DFT results

1. NaLuO2 (space group P4/mmm): DFT (r2SCAN) unit cell volume (Z = 1) 48.24 Å³
2. Ba3MoO6 (space group I4/m, #87): DFT (r2SCAN) unit cell volume 335.8 Å³, number of formula units Z 2
3. CoMn2F6 (space group P-1, #2): r2SCAN+U unit cell volume 226.6 Å³, number of formula units Z 2, volume per atom 12.59 Å³
4. Nb2VMoC4 (space group R3m, #160): SevenNet-l3i5 (machine-learned potential) unit cell volume (hexagonal axes, 24 atoms) 255.4 Å³, volume per atom 10.64 Å³
5. PtNiSi (space group I-4m2, #119): DFT-PBEsol unit cell volume 82.85 Å³, number of atoms in the cell 6, volume per atom 13.81 Å³
6. SiGe (space group P63/mmc, #194): AM05 unit cell volume 69.91 Å³, number of formula units Z 2, volume per atom 17.48 Å³
7. Ti2PtSi2 (space group P4/mbm, #127): DFT (r2SCAN) unit cell volume (Z = 2) 146.9 Å³
8. BiSbS3 (space group Cm, #8): PBE+D3(BJ) unit cell volume 245.4 Å³, number of atoms in the cell 10
9. Mg3La3RuPd2 (space group P-62m): DFT (r2SCAN) unit cell volume 212.3 Å³, number of atoms in the cell 9, volume per atom 23.59 Å³
10. ordered InAs0.75Sb0.25 (space group R3m, #160): DFT (r2SCAN) unit cell volume (hexagonal axes) 723.4 Å³, number of atoms in the cell 24, volume per atom 30.14 Å³
11. Al7P5Sb2 (space group R3m, #160): optB88-vdW unit cell volume (hexagonal axes, Z = 3) 976.2 Å³
12. ordered Si0.75Ge0.25C (space group P-43m, #215): GFN1-xTB (tight binding) unit cell volume 92.04 Å³, number of atoms in the cell 8, volume per atom 11.50 Å³
13. dicobalt phosphide (space group Fm-3m, #225): DFT (r2SCAN) unit cell volume (12 atoms) 133.1 Å³
14. Zr3Tc2Ag (space group P4/mmm, #123): r2SCAN+rVV10 unit cell volume 110.6 Å³, number of atoms in the cell 6
15. Cu2Ag4Au5 (space group Pbam, #55): DFT (r2SCAN) unit cell volume 363.0 Å³, number of atoms in the cell 22
16. Co4AlGe3 (space group R3, #146): DFT-PBEsol unit cell volume (hexagonal axes) 283.2 Å³, number of formula units Z 3
17. Mo3SeBr7 (space group P3m1, #156): r2SCAN+U+rVV10 unit cell volume 309.1 Å³, number of atoms in the cell 11
18. FeIr (space group P-6m2, #187): DFT (r2SCAN) unit cell volume (Z = 1) 26.48 Å³, volume per atom 13.24 Å³
19. Rb2CsIrO6 (space group Fm-3m, #225): hybrid DFT (HSE06) unit cell volume (40 atoms) 826.1 Å³
20. CuPt-type InGaP2: DFT (r2SCAN) unit cell volume (hexagonal axes) 275.5 Å³, number of formula units Z 3, volume per atom 22.95 Å³
21. Ge3SSe2 (space group C2/c, #15): CAM-B3LYP unit cell volume (24 atoms) 574.7 Å³, volume per atom 23.94 Å³
22. Ni2Al2Si (space group P-3m1, #164): DFT (r2SCAN) unit cell volume (5 atoms) 64.60 Å³
23. wurtzite BeTe (space group P63mc): DFT (r2SCAN) unit cell volume (Z = 2) 90.60 Å³
24. Hf2ZrMoN4 (space group Pmmm, #47): SevenNet-l3i5 (machine-learned potential) unit cell volume (Z = 1) 92.24 Å³, volume per atom 11.53 Å³
25. CClN (space group I4mm): DFT (LDA) unit cell volume (6 atoms) 122.7 Å³
26. Mg2SSe (space group P3m1, #156): PET-OMat-S (machine-learned potential) unit cell volume 99.84 Å³, number of formula units Z 1
27. NaLaSi2O6 (space group C2/c): DFT (r2SCAN) unit cell volume 510.0 Å³, number of formula units Z 4
28. K4Li2AsP (space group Amm2): DFT (r2SCAN) unit cell volume 469.8 Å³, number of atoms in the cell 16
29. ScNi2Ga (space group Fm-3m): DFT (LDA) unit cell volume 204.1 Å³, number of atoms in the cell 16
30. VRh5 (space group Cmmm, #65): DFT (r2SCAN) unit cell volume (Z = 2) 162.5 Å³, volume per atom 13.54 Å³
31. cubic Laves phase LaIr2: PBE+D3 unit cell volume (Z = 8) 449.5 Å³
32. La3CuPbSe7 (space group P63): PET-OMat-S (machine-learned potential) unit cell volume 650.4 Å³, number of formula units Z 2